{"compound": "L12 Ni3Sn", "system": "-0.8% uniaxial strain along [001]", "method": "HSE06", "frequency of the lowest Γ-point optical mode (negative values denote imaginary frequencies) [1/cm]": 143.3}
{"compound": "YMn2PaO8", "space_group": "C2", "method": "r2SCAN+U", "formation enthalpy [eV per atom]": -2.88}
{"compound": "InSbS", "space_group": "C2/m", "system": "interstitial H, in the growth that favours it most", "method": "r2SCAN+rVV10 with HSE06 band edges", "energy of defect formation with the Fermi level at the gap centre [eV]": 1.82}
{"compound": "magnesium iron hydride", "space_group": "Fm-3m, cubic", "system": "neutral vacant H site (Va_H), 36-atom cell", "method": "r2SCAN", "mean radial shift ⟨Δr⟩ of the defect's first neighbours (negative if inward) [angstrom]": -0.004, "maximum displacement of a host atom from its unrelaxed position [angstrom]": 0.107}